Computed values

When RbKPt (F-43m) is calculated with r2SCAN meta-GGA, the energy of formation is -0.02 eV per atom. We ran PBE+D4 on CuAl5S8 (F-43m) and found that its energy of formation is -1.14 eV per atom.